Calculations on ordered Hg₀.₅Zn₀.₅S (#160) with Stillinger-Weber (force field) yield a conventional cell volume (hexagonal axes) of 267.8 Å³ and a number of atoms in the cell of 12. With r2SCAN meta-GGA, we obtain for Ba₆Cu₂Al (#71) a unit cell volume of 1491 Å³ and a number of formula units Z of 4. Calculations on Rh3Sn2Sb (P-62m) with GGA-PBEsol yield a unit-cell volume (Z = 1) of 115.4 Å³ and a volume per atom of 19.24 Å³. With PET-MAD-S 1.6 (machine-learned potential), we obtain for Ga₆AsN₅ (#157) a unit cell volume of 154.4 Å³ and a number of atoms in the cell of 12. With PET-OMat-S (machine-learned potential), we obtain for RuPdGa₂ (#225) a cell volume (Z = 4) of 229.5 Å³ and a volume per atom of 14.34 Å³. With r2SCAN meta-GGA, we obtain for GeSi₃ (#156) a unit-cell volume of 83.25 Å³, a number of formula units Z of 1 and a volume per atom of 20.81 Å³. With SG4, we obtain for BeCd₃SeTe₃ (#8) a volume of the conventional unit cell (16 atoms) of 467.8 Å³. Calculations on NiCu (#12) with GGA-PBEsol yield a volume of the unit cell of 43.02 Å³ and a number of formula units Z of 2. With GGA-PBE, we obtain for Ca3La3Tl2N2 (Cmmm) a unit cell volume of 515.4 Å³ and a number of formula units Z of 2. Calculations on BaSr3Ni2O8 (Amm2) with PET-OMat-S (machine-learned potential) yield a unit cell volume of 391.7 Å³, a number of formula units Z of 2 and a volume per atom of 13.99 Å³. With r2SCAN meta-GGA, we obtain for ScZr₂N₃ (#164) a unit cell volume (Z = 1) of 70.98 Å³ and a volume per atom of 11.83 Å³. Calculations on TiPtSi (#62) with GGA-PBE yield a unit cell volume of 180.0 Å³ and a number of formula units Z of 4. With r2SCAN meta-GGA, we obtain for SrMgCu₄ (#216) a cell volume V of 397.0 Å³ and a number of formula units Z of 4. Calculations on TiSi3O8 (Pmmm) with r2SCAN meta-GGA yield a unit cell volume of 101.8 Å³ and a number of formula units Z of 1. With GGA-PBE, we obtain for TiNiCuZn (#99) a cell volume V of 53.92 Å³, a number of formula units Z of 1 and a volume per atom of 13.48 Å³. Calculations on HfZrCu₃ (#63) with r2SCAN meta-GGA yield a cell volume V (20 atoms) of 317.4 Å³. Calculations on ordered BaTi₀.₅Zr₀.₅O₃ (#123) with r2SCAN meta-GGA yield a unit-cell volume (10 atoms) of 138.5 Å³. Calculations on TiAuAl (#216) with MS2 yield a unit cell volume (Z = 4) of 222.1 Å³. Calculations on W2Re (Fmmm) with GGA-PBEsol yield a unit cell volume of 184.3 Å³, a number of atoms in the cell of 12 and a volume per atom of 15.36 Å³. Calculations on Pt₃PdCo₂Si₆ (#25) with GGA-PBEsol yield a unit cell volume (Z = 1) of 158.0 Å³. Calculations on MnPaPu₂O₈ (#35) with r2SCAN+U yield a volume of the conventional unit cell of 349.7 Å³ and a number of atoms in the cell of 24. With r2SCAN+rVV10, we obtain for ordered Pt₂Ge₀.₅Si₀.₅ (#99) a volume of the unit cell of 91.81 Å³ and a number of atoms in the cell of 6. With GGA-PBEsol, we obtain for Ag4GaSnSb2 (Pmm2) a cell volume V of 162.5 Å³, a number of formula units Z of 1 and a volume per atom of 20.31 Å³. Calculations on bixbyite indium oxide (#206) with RPBE yield a cell volume V of 1118 Å³ and a number of atoms in the cell of 80. With rev-vdW-DF2, we obtain for Au2GeSb (R3m) a cell volume V (hexagonal axes, 12 atoms) of 264.3 Å³ and a volume per atom of 22.02 Å³. With GGA-PBEsol, we obtain for WMoN (#129) a unit cell volume (Z = 2) of 70.54 Å³. Calculations on YAl3C3 (R3m) with r2SCAN meta-GGA yield a unit-cell volume (hexagonal axes, 42 atoms) of 526.7 Å³ and a volume per atom of 12.54 Å³. Calculations on 2H-YCuO2 (P63/mmc) with HSE06 hybrid DFT yield a unit-cell volume (8 atoms) of 122.6 Å³ and a volume per atom of 15.32 Å³. Calculations on VGa₄ (#229) with GGA-PBEsol yield a volume of the unit cell of 187.5 Å³ and a number of atoms in the cell of 10. Calculations on CoAu₅ (#123) with GGA-PBEsol yield a unit cell volume of 95.87 Å³, a number of atoms in the cell of 6 and a volume per atom of 15.98 Å³. With GGA-PBE, we obtain for Mo3Fe3B (Fd-3m) a cell volume (Z = 16) of 1374 Å³. Calculations on Ga₄Al₃As₆Bi (#119) with PBE+D3 yield a conventional cell volume of 688.7 Å³ and a number of atoms in the cell of 28.